DFT results

Within r2SCAN, Cs₂CdFe(CN)₆ (Fm3̄m, no. 225) (remark: has imaginary modes; without LO-TO splitting) is found to have a top zone-centre optical mode of 2195 cm-1. Within the study of a defect (r²SCAN, against HSE06's band edges), cobalt at an interstitial site (Coᵢ) in ordered CuInSe₀.₅S₁.₅ (C2, no. 5) is found to have an E_form (mid-gap Fermi level, growth conditions favoring the defect) of 1.65 eV and a formation energy of the interstitial with the Fermi level at midgap, referenced to the pure element of 1.65 eV. Within r2SCAN, Na₄Ce₃HoS₈ (R3̄m, no. 166) is found to have a net magnetisation (Ho-4f moments not included) of 3 μB per formula unit and a magnetization μ_0M (Ho-4f moments not included) of 0.090 T. Within r²SCAN with HSE06 band edges, fluorine replacing oxygen (F_O) in Rb₄ThMo₄O₁₆ (C2/c, no. 15) (site 8f at 0.18 0.29 0.08) is found to have a zero-phonon line for hole capture in charge state 0 of 4.14 eV, a relaxation energy for hole capture in charge state 0 of 1.62 eV, a mean phonon energy ħω for hole capture at q = 0 of 67 meV, a classical activation barrier to radiationless hole capture at a centre of charge 0 of 0.98 eV, a luminescence peak if a centre of charge 0 captures a hole radiatively of 2.52 eV and a PL band width W(300 K) for hole capture by the 0 state of 0.84 eV.